MnVO3 [Cc] by r2SCAN+U => frequency of the lowest Γ-point optical mode 151 cm⁻¹
RhPd₂Se₄ [R3̄m] by rev-vdW-DF2 => net spin moment 0.00 μB per atom
Ta₂O₃Cl₃ [Amm2] by HSEsol => calculated electronic band gap 1.43 eV
magnesium tantalate [C2/m] by DFT-HSE06 (remark: doubtful) => electron effective mass m* 1.47 mₑ
Au₄TiZr [P4/mmm] by DFT-r2SCAN => real part of the dielectric constant at a wavelength of 633 nm 6.7, absorptive part ε_2 of the complex permittivity for 633 nm light 21
Ru₂YGeSi [I4mm] by DFT-r2SCAN => volume-normalised absorption cross-section of a small spherical particle in water over 400–700 nm 17 μm²/μm³, volume-normalised absorption cross-section of a small spherical particle in water over 700–1350 nm 8.3 μm²/μm³
hexagonal close-packed lanthanum by DFT-r2SCAN => cohesive energy 3.90 eV atom⁻¹, density 6.08 g/cm³; vs expt.: La (hexagonal close-packed, P63/mmc): density = 6.17 g/cm³ (293 K); La (hexagonal, P63/mmc): cohesive energy = 4.47 eV per atom
Ba₂GeSbSe₅ [Cmc2₁] by r2SCAN+rVV10 => enthalpy of formation -1.27 eV atom⁻¹
Ti2IrZn [P4/mmm] by DFT-r2SCAN => principal EFG component V_zz at the Ti site -3.49 ×10²¹ V/m², η_Q(Ti) 0.38, unsigned quadrupole coupling constant (QCC) of Ti 20.8 MHz, maximum titanium nuclear quadrupole resonance (NQR) frequency 4.40 MHz, principal EFG component V_zz at the Zn site -1.52 ×10²¹ V/m², η_Q(Zn) 0.00
RuW₂Ta₂ [I4/mmm] by DFT-r2SCAN => single-crystal elastic constant C11 406 GPa, single-crystal elastic constant C12 247 GPa, single-crystal elastic constant C13 192 GPa, single-crystal elastic constant C33 443 GPa, single-crystal elastic constant C44 114 GPa, single-crystal elastic constant C66 113 GPa
alpha-Zr₅Si₄ by DFT-r2SCAN => shear modulus G 88.8 GPa, modulus of elasticity 220 GPa, Poisson ratio (ν) 0.24, density 5.67 g/cm³, modulus of hydrostatic compression 140 GPa, elastic anisotropy (universal index) 0.03; vs expt.: density = 5.682 g/cm³ (X-ray)
Ba3NTe [P63/mmc] by r2SCAN+rVV10 => shear modulus G 14 GPa, modulus of elasticity 35 GPa
K₂ClF₆H [P1̄] by DFT-r2SCAN => electron effective mass m* 15.00 mₑ
LiRhCl4 [P2/m] by r2SCAN+rVV10 => calculated electronic band gap 1.50 eV
PdSr₂ [Pnma] by DFT-r2SCAN => single-crystal elastic constant C11 41.5 GPa, single-crystal elastic constant C12 25.9 GPa, single-crystal elastic constant C13 19.5 GPa, single-crystal elastic constant C22 33.1 GPa, single-crystal elastic constant C23 28.3 GPa, single-crystal elastic constant C33 45.6 GPa
CaTlPO₄ [P2₁/m] by r2SCAN+rVV10 => average Bader volume of Tl 30.5 Å^3, average Bader volume of Ca 12.0 Å^3, average Bader volume of P 2.8 Å^3, average Bader volume of O 16.0 Å^3
ZrPbO₄ [I4₁/a] by DFT-r2SCAN => Pb 6s orbital occupancy per atom 0.9, lead 6s band centre (filled states only, valence band top at zero) -6.75 eV, Pb 6p orbital occupancy per atom 0.9, lead 6p band centre (filled states only, valence band top at zero) -3.30 eV, Zr 4d orbital occupancy per atom 1.7, zirconium 4d band centre (filled states only, valence band top at zero) -2.82 eV
Mn3Pt [P63/mmc] by DFT-r2SCAN => maximum on-site magnetic moment 3.95 μB, saturation magnetization 0.73 T, absolute spin polarisation at the Fermi level 22 %, energy advantage of parallel spin alignment over the best alternative arrangement -209 meV per magnetic atom; vs expt.: Mn3Pt (Cu3Au type, Pm-3m): ordered moment = 3 μB (for Mn, 77 K, atomically ordered)
BiGdO₃ [Cm], neutral oxygen vacancy defect (site 2 of 4), 30-atom cell by DFT-PBEsol => average outward relaxation of the first-neighbor shell around the defect 0.040 angstrom, maximum host-atom displacement Δr_max 0.227 angstrom
ScSbTe [I4/mmm] by r2SCAN+rVV10 => g(E_F) 0.11 per eV per atom
Sn₂Sr₃O₇ [I4/mmm], electrons as charge carriers by r2SCAN + SOC => Seebeck coefficient (1e+18 cm⁻³ doping, 300 K) -360 μV K⁻¹, Seebeck coefficient (1e+19 cm⁻³ doping, 300 K) -174 μV K⁻¹, Seebeck coefficient (1e+20 cm⁻³ doping, 300 K) -51 μV K⁻¹
NaHClBr [Cm], +1.5% biaxial strain in the (100) plane by DFT-HSE06 => calculated electronic band gap 5.66 eV
C10H8MnO6 [C2/c] by r2SCAN+rVV10 => single-crystal elastic constant C11 59.7 GPa, single-crystal elastic constant C12 23.2 GPa, single-crystal elastic constant C13 12.7 GPa, single-crystal elastic constant C22 19.8 GPa, single-crystal elastic constant C23 9.3 GPa, single-crystal elastic constant C33 11.4 GPa
SrTa₂O₁₁P₂ [R3̄m] by DFT-HSE06 => high-frequency dielectric constant ε_∞ 3.30, index of refraction (n) 1.82, double refraction 0.067, optical reflectivity at photon energies below E_g 0.084, electronic dipole polarizability 23.1 Å³ per formula unit